{"formula": "Sr4Ta6O19", "sg": "I23", "xc": "DFT-HSE06", "calculated E_g^dir [eV]": 3.81}
{"formula": "Sr4AgAuO4F2", "sg": "C2/m", "xc": "mBJ", "hole eff. mass (directional harmonic avg.) [m_0]": 2.027}